Ta2PdSe2S4 (C2/m); r2SCAN + SOC (remark: The undoped crystal's own electrons and holes change the coefficient by 10 μV/K or more up to 10²⁰ per cm³ at 300 K, up to 10²⁰ at 600 K and up to 10²¹ at 900 K, and the second set's often at heavier doping and lower temperature too. Those values, of which some even have their sign reversed, hang on the overlap, and on giving electrons and holes the same relaxation time. r2SCAN can close a real gap. HSE06 gives these bands no gap); undoped Seebeck coefficient (third, 300 K): -43 μV/K; undoped Seebeck coefficient (third, 600 K): -74 μV/K; undoped Seebeck coefficient (third, 900 K): -93 μV/K